Compound; Symmetry; System; Functional; Polycrystalline transverse sound velocity [km s⁻¹]; θ_D from elastic constants [K]
InAl2PAs2; No. 119; -; DFT-PBEsol; 2.954; 341.6
ordered Zn0.25Hg0.75S; No. 215; -; DFT-PBEsol; 1.656; 193.1
ordered Mg0.5Zn0.5O; No. 156; +1% biaxial strain in the (0001) plane; DFT-PBEsol; 3.144; 460.8
ordered Sc0.25In0.75N; No. 221; -; PET-OMAD-S (machine-learned potential); 3.784; 542.5
ordered Mg0.75Cd0.25O; No. 221; -; DFT-PBEsol; 4.298; 646.8
intermetallic LiAg3; No. 221; -; DFT-PBEsol; 1.873; 248.8
GaAl2P2N; No. 119; -; DFT-PBEsol; 4.156; 543.0
TaNb3P4; C2; -; DFT-PBEsol; 3.932; 521.4